Calculated properties

crystal  symmetry  case  method  outer atoms move out from slab middle (Au) [Å]
(10-1) AuPdY2 surface  P2_1/m  terminated by Au over Y  DFT-r2SCAN  -0.20